First-principles data

CoHfS3 in C2/m by r2SCAN+rVV10 → volume 20.6 Å^3/atom
MgAl11 in P6/mmm by r2SCAN meta-GGA → Fermi-level density of states 0.40 per eV per atom
BaIrB in Cmce by r2SCAN meta-GGA → zz component of the Ba electric-field-gradient tensor in its principal axis system -14.5 ×10²¹ V/m², EFG asymmetry parameter η at the Ba site 0.19, magnitude of e²qQ/h at the Ba site 82.9 MHz, highest pure quadrupole resonance frequency of barium 41.7 MHz, zz component of the B electric-field-gradient tensor in its principal axis system 1.97 ×10²¹ V/m², EFG asymmetry parameter η at the B site 0.96
C10H16Li4N2O10 in P-1 by r2SCAN+rVV10 → average Bader volume of Li 3.0 Å^3, average Bader volume of C 6.3 Å^3, average Bader volume of O 16.9 Å^3, average Bader volume of N 10.0 Å^3, average Bader volume of H 5.2 Å^3
FeCo2Ni3 in P21/m by r2SCAN meta-GGA → plasma frequency 6.08 eV, √⟨v_F²⟩ 4.16 ×10⁵ m/s, resistivity–mean free path product (ρλ) 8.58 ×10⁻¹⁶ Ω m², smallest principal plasma frequency 5.56 eV, maximum plasma frequency 6.81 eV, ρ × λ (best axis) 5.77 ×10⁻¹⁶ Ω m²
LaAg10Al2 in Fmmm by r2SCAN meta-GGA → λ × mean-squared phonon energy from r2SCAN (SOC correction included, if any) 77 meV², logarithmic moment ω_log of the Eliashberg spectral function at the r2SCAN level, after any spin-orbit correction 10.0 meV, thermodynamic critical magnetic field at 0 K 0 mT
Ce3(BO3)2Cl3 in P63/m by r2SCAN+U → n-type DOS effective mass 23 m₀, CB effective density of states at 300 K 2.8e+21 per cm³, energy separation to the next conduction band of the same spin 0.00 eV, spin splitting between the conduction band edges 0.81 eV, density-of-states mass md* for holes 31 m₀, valence band effective density of states Nv at 300 K 4.2e+21 per cm³
SnSiO4 in P312, +1.5% biaxial strain in the (0001) plane by DFT (PBEsol) → volume 19.9 Å^3/atom
tetragonal ZnSnP2(100)/cubic Ge(100) heterojunction, lattice match 2 by r2SCAN+rVV10 (remark: this method missed its lab check) → valence-band offset (ZnSnP2 minus Ge) -0.65 eV, conduction-band offset (ZnSnP2 minus Ge) 0.27 eV
Sn3PtS8 in P2/m, sheet, 2 layers by SevenNet-l3i5+D3(BJ) (machine-learned potential) → cleavage energy Ecl 0.38 J/m2
TiNb4Ir5 in P4/mmm by r2SCAN meta-GGA → number of electrons in occupied 3d states per Ti atom 2.8, titanium 3d band centre (filled states only, Fermi level at zero) -3.21 eV, number of electrons in occupied 4d states per Nb atom 4.2, niobium 4d band centre (filled states only, Fermi level at zero) -2.71 eV, number of electrons in occupied 5d states per Ir atom 7.9, iridium 5d band centre (filled states only, Fermi level at zero) -3.37 eV
K3FeTa2O9 in P-3m1 by r2SCAN+U → volume 12.8 Å^3/atom
VAg2 in Immm by DFT (PBEsol) (remark: not the ground state; doubtful) → formation energy from the elements 0.38 eV per atom
YPd2Sn2 in I4/mmm by HSE12 → DOS within ~0.2 eV of EF 0.365 states/eV per atom
Y2MnCoSi2 in P-4m2 by r2SCAN meta-GGA → formation energy from the elements -0.66 eV per atom
(11-1)-oriented ordered Cd0.5Zn0.5Te0.25Se0.75 surface in C2, terminated by ZnSe over CdSe, from the bulk band edges by r2SCAN+rVV10 → surface ionization potential 5.75 eV